[r2SCAN+rVV10] C17H16OS in P-1: field gradient Vzz (O) = -18.5 ×10²¹ V/m², field gradient's asymmetry (O) = 0.33, quadrupole coupling size (O) = 11.5 MHz, highest NQR line (O) = 3.37 MHz, field gradient Vzz (S) = -26.6 ×10²¹ V/m², field gradient's asymmetry (S) = 0.56
[r2SCAN] Sc2MgNb in P4/mmm: field gradient Vzz (Sc) = -1.80 ×10²¹ V/m², field gradient's asymmetry (Sc) = 0.00, quadrupole coupling size (Sc) = 9.56 MHz, highest NQR line (Sc) = 2.05 MHz, field gradient Vzz (Mg) = -1.39 ×10²¹ V/m², field gradient's asymmetry (Mg) = 0.00
[r2SCAN] Ni2PtSn in P4/mmm: field gradient Vzz (Ni) = -3.15 ×10²¹ V/m², field gradient's asymmetry (Ni) = 0.03, quadrupole coupling size (Ni) = 12.4 MHz, highest NQR line (Ni) = 6.18 MHz, field gradient Vzz (Sn) = 0.74 ×10²¹ V/m², field gradient's asymmetry (Sn) = 0.00
[r2SCAN+U] YMn7O12 in Im-3: field gradient Vzz (Y) = 0.00 ×10²¹ V/m², field gradient Vzz (O) = -6.26 ×10²¹ V/m², field gradient's asymmetry (O) = 0.47, quadrupole coupling size (O) = 3.88 MHz, highest NQR line (O) = 1.12 MHz
[r2SCAN] RhCuAg in P4/nmm: field gradient Vzz (Ag) = 0.98 ×10²¹ V/m², field gradient's asymmetry (Ag) = 0.00
[r2SCAN+rVV10] C12H16Cl2N2Si in P-1: field gradient Vzz (N) = -4.85 ×10²¹ V/m², field gradient's asymmetry (N) = 0.05, quadrupole coupling size (N) = 2.39 MHz, highest NQR line (N) = 1.82 MHz, field gradient Vzz (Si) = -12.4 ×10²¹ V/m², field gradient's asymmetry (Si) = 0.23
[r2SCAN] FeRhIr2 in Pmm2: field gradient Vzz (Fe) = -1.12 ×10²¹ V/m², field gradient Vzz (Rh) = -0.91 ×10²¹ V/m²
[r2SCAN] Ti3Mn2Si3 in Cmcm: field gradient Vzz (Mn) = 0.43 ×10²¹ V/m², field gradient's asymmetry (Mn) = 0.60, quadrupole coupling size (Mn) = 3.46 MHz, highest NQR line (Mn) = 0.977 MHz
[r2SCAN] Sr2PtHfO6 in P2_1/c: field gradient Vzz (Sr) = -3.85 ×10²¹ V/m², field gradient's asymmetry (Sr) = 0.68, quadrupole coupling size (Sr) = 28.4 MHz, highest NQR line (Sr) = 4.54 MHz, field gradient Vzz (Hf) = 1.28 ×10²¹ V/m², field gradient's asymmetry (Hf) = 0.68
[r2SCAN] MgFe3Ru3P4 in P-6m2: field gradient Vzz (Mg) = -0.47 ×10²¹ V/m², field gradient's asymmetry (Mg) = 0.07, quadrupole coupling size (Mg) = 2.27 MHz, highest NQR line (Mg) = 0.679 MHz, field gradient Vzz (Fe) = -4.08 ×10²¹ V/m², field gradient's asymmetry (Fe) = 0.17
[r2SCAN] ScZr2N2 in Immm: field gradient Vzz (Sc) = 3.23 ×10²¹ V/m², field gradient's asymmetry (Sc) = 0.36, quadrupole coupling size (Sc) = 17.2 MHz, highest NQR line (Sc) = 3.64 MHz, field gradient Vzz (Zr) = -5.33 ×10²¹ V/m², field gradient's asymmetry (Zr) = 0.34
[r2SCAN+rVV10] Sr2NI in R-3m: field gradient Vzz (Sr) = 3.53 ×10²¹ V/m², field gradient's asymmetry (Sr) = 0.00, quadrupole coupling size (Sr) = 26.0 MHz, highest NQR line (Sr) = 4.34 MHz, field gradient Vzz (N) = 1.04 ×10²¹ V/m², field gradient's asymmetry (N) = 0.00
[r2SCAN] K3EuSi3O8(OH)2 in Pnma: field gradient Vzz (H) = 2.68 ×10²¹ V/m², field gradient's asymmetry (H) = 0.07, quadrupole coupling size (H) = 0.185 MHz, highest NQR line (H) = 0.142 MHz
[r2SCAN] Ca8RhIn2 in C2/m: field gradient Vzz (Rh) = -5.51 ×10²¹ V/m², field gradient's asymmetry (Rh) = 0.44, field gradient Vzz (In) = -7.29 ×10²¹ V/m², field gradient's asymmetry (In) = 0.58, quadrupole coupling size (In) = 136 MHz, highest NQR line (In) = 22.1 MHz
[r2SCAN] Ga2Ti2O7 in P2_1/c: field gradient Vzz (Ga) = -3.34 ×10²¹ V/m², field gradient's asymmetry (Ga) = 0.72, quadrupole coupling size (Ga) = 13.8 MHz, highest NQR line (Ga) = 7.48 MHz, field gradient Vzz (Ti) = 4.66 ×10²¹ V/m², field gradient's asymmetry (Ti) = 0.31
[r2SCAN+rVV10] CsAlCl4 in Pnma: field gradient Vzz (Cs) = -3.58 ×10²¹ V/m², field gradient's asymmetry (Cs) = 0.01, quadrupole coupling size (Cs) = 0.297 MHz, highest NQR line (Cs) = 0.064 MHz, field gradient Vzz (Al) = -0.33 ×10²¹ V/m², field gradient's asymmetry (Al) = 0.56